First-principles data

| compound | space group | functional | remark | result |
|---|---|---|---|---|
| Al3GaSb4 | Pmm2, orthorhombic | MACE-MPA-0 (machine-learned potential) | doubtful: it relaxed to a cell whose proportions differ from the given one's by over 8% | unit cell volume 230.3 Å³; number of formula units Z 1 |
| ZrP2 | P6/mmm | DFT-PBEsol | - | volume of the unit cell 47.68 Å³; number of atoms in the cell 3; volume per atom 15.89 Å³ |
| SSeTe2Zn4 | I-42m, tetragonal | Stillinger-Weber (force field) | - | conventional cell volume 398.7 Å³; number of formula units Z 2; volume per atom 24.92 Å³ |
| Am5As2ClO10 | C2/m, monoclinic | DFT (r2SCAN) | - | unit cell volume 562.0 Å³; number of atoms in the cell 36 |
| TaSSe | R3m | PBE+D3(BJ) | - | unit cell volume (hexagonal axes) 179.1 Å³; number of atoms in the cell 9 |
| K3La2Te6Y | C2/m, monoclinic | DFT (LDA) | - | cell volume V (24 atoms) 837.3 Å³; volume per atom 34.89 Å³ |
| Br4KNa2Rb | P2/m, monoclinic | r2SCAN+rVV10 | - | volume of the unit cell 249.8 Å³; number of atoms in the cell 8 |
| Br3CsSn | I4/mcm, tetragonal | r2SCAN+rVV10 | - | unit cell volume 760.8 Å³; number of atoms in the cell 20 |
| C40 Si2V | P6_422, hexagonal | PET-MAD-S 1.6 (machine-learned potential) | - | conventional cell volume (Z = 3) 111.3 Å³; volume per atom 12.37 Å³ |
| CrO4Pt | Cmmm, orthorhombic | DFT (r2SCAN) | - | volume of the conventional unit cell 122.2 Å³; number of atoms in the cell 12 |
| KCuPS4 | I-4 | WC | doubtful | cell volume 337.8 Å³; number of atoms in the cell 14; volume per atom 24.13 Å³ |
| F2Mg3S2 | R-3m, rhombohedral | DFT-PBE | - | unit cell volume (hexagonal axes) 376.1 Å³; number of atoms in the cell 21; volume per atom 17.91 Å³ |
| ZrVSi2 | Pmn21 | DFT (LDA) | - | cell volume V (Z = 2) 118.5 Å³ |
| BGaTa4 | P4/mcc, tetragonal | DFT (r2SCAN) | - | unit cell volume 181.9 Å³; number of atoms in the cell 12 |
| alpha-Li2O | - | rigid-ion Morse (force field) | - | volume of the unit cell 98.83 Å³; number of formula units Z 4 |
| GaGd6Ni2 | Immm, orthorhombic | PBE+U | - | unit-cell volume 920.5 Å³; number of atoms in the cell 36 |
| Be2K2Na4O5 | P4_2/mnm, tetragonal | DFT (r2SCAN) | - | cell volume V (26 atoms) 348.9 Å³ |
| AlB2-type YB2 | P6/mmm | DFT-PBEsol | - | conventional cell volume 35.49 Å³; number of atoms in the cell 3 |
| half-Heusler PbPdZr | - | DFT (r2SCAN) | - | cell volume 267.0 Å³; number of atoms in the cell 12 |
| AsGa4N3 | Pmm2, orthorhombic | DFT-PBE | - | cell volume V 113.4 Å³; number of formula units Z 1 |
| SbAsTe2Se | Pnma | r2SCAN+rVV10 | - | unit-cell volume 600.0 Å³; number of atoms in the cell 20 |
| TaNb3Ni4 | I4mm | HISS | - | unit-cell volume 226.2 Å³; number of atoms in the cell 16; volume per atom 14.14 Å³ |
| As2CdFe2H2O10 | P2_1/c, monoclinic | r2SCAN+U | - | volume of the unit cell 397.5 Å³; number of atoms in the cell 34 |
| MoOBr2 | C2/m | rev-vdW-DF2 | - | unit cell volume 344.5 Å³; number of atoms in the cell 16 |
| InSe16Sm7Tl8 | R-3m, rhombohedral | r2SCAN+rVV10 | - | cell volume V (hexagonal axes, 96 atoms) 2824 Å³; volume per atom 29.42 Å³ |
| Lu2H2SeI2 | Imm2 | r2SCAN+D3 | - | cell volume V (Z = 2) 298.1 Å³ |
| Pd2SbSc | Fm-3m, cubic | DFT-PBEsol | - | unit cell volume 277.0 Å³; number of atoms in the cell 16; volume per atom 17.31 Å³ |
| CdNi2Ta | P4/mmm, tetragonal | HSEsol | - | conventional cell volume 57.86 Å³; number of atoms in the cell 4; volume per atom 14.46 Å³ |
| Pb3CdS2Se2 | R-3m | hybrid DFT (HSE06) | - | cell volume V (hexagonal axes) 628.6 Å³; number of atoms in the cell 24 |
| Pt8In2Po | P4/mmm | DFT (r2SCAN) | - | unit cell volume 194.3 Å³; number of formula units Z 1 |
| CoCrGa2Ir2Ti2 | P-4m2, tetragonal | DFT (r2SCAN) | - | unit-cell volume 110.9 Å³; number of formula units Z 1 |
| TaNbVC2 | R3m | DFT-PBE | - | cell volume V (hexagonal axes, Z = 3) 180.7 Å³ |